Computed values

vdW-DF-C09 run on CsPS₂ [R-3m] finished: min. optical phonon freq. at Γ (imag. as negative) = -90.63 cm-1
DFT-r2SCAN run on Cd4ZnS4Se [R3m] finished: min. optical phonon freq. at Γ (imag. as negative) = 28.62 cm-1
DFT-PBEsol run on Mg2ScPd3 [P4/mmm], +3% uniaxial strain along [110] finished: min. optical phonon freq. at Γ (imag. as negative) = 87.21 cm-1
PET-OMat-S (machine-learned potential) run on Sc3RuAg2 [P4/mmm], +1% uniaxial strain along [001] finished: min. optical phonon freq. at Γ (imag. as negative) = 73.14 cm-1